{"compound": "film of orthorhombic Pd3B(001) on orthorhombic Ag2BaSnSe4(100)", "method": "r2SCAN+rVV10", "shortest interatomic distance across the interface [Å]": 2.43, "interface dipole (ID) [eV]": 0.0525}
{"compound": "Ti2MnRh", "space_group": "P4/mmm", "method": "r²SCAN", "resistivity temperature coefficient α at 300 K [% per K]": 0.40, "77 K resistivity [μΩ-cm]": 1.1, "resistivity of a 8 nm nanowire along the most favorable of the three axes at 300 K [μΩ-cm]": 42, "current-weighted electron mean free path at 300 K [nm]": 34, "τ_Drude (300 K) [fs]": 59, "Wiedemann–Franz electronic thermal conductivity at 300 K [W/m-K]": 65}
{"compound": "double perovskite NiMnIn2O6", "method": "r2SCAN+U", "hole eff. mass (b direction) [mₑ]": 1.0, "valence-band hole effective mass at an angle of 14° to a [mₑ]": 1.3, "hole effective mass m_h* at 14° from the (001) normal [mₑ]": 11}
{"compound": "Co5Al4Si", "space_group": "P4/mmm", "method": "r²SCAN", "root-mean-square displacement of Co along one axis at 298 K [Å]": 0.060, "root-mean-square displacement of Al along one axis at 298 K [Å]": 0.061, "root-mean-square displacement of Si along one axis at 298 K [Å]": 0.064}
{"compound": "PbAt2", "space_group": "R-3m", "method": "r2SCAN+rVV10", "electron effective mass for density of states calculations [mₑ]": 0.26, "conduction-band effective DOS at 300 K [cm⁻³]": 3.3e+18, "CB1–CB2 separation [eV]": 1.19, "hole effective mass m_p* [mₑ]": 0.68, "m_dh* [mₑ]": 0.70, "valence-band effective DOS at 300 K [cm⁻³]": 1.5e+19}
{"compound": "C6H5AsO3", "space_group": "P21/m", "system": "pressurized to 1 GPa", "method": "HSE06+BSE", "E_b (lowest direct exciton) [eV]": 1.110, "energy of the first bright exciton [eV]": 2.208}
{"compound": "C28H32Br2CuN8O2", "space_group": "P-1", "method": "r2SCAN+rVV10", "m(Cu) [μ_B]": 0.68}
{"compound": "BaLaAgSe3", "space_group": "Pnma", "method": "r2SCAN+rVV10", "calculated minimum vertical gap between the valence and conduction bands [eV]": 1.62}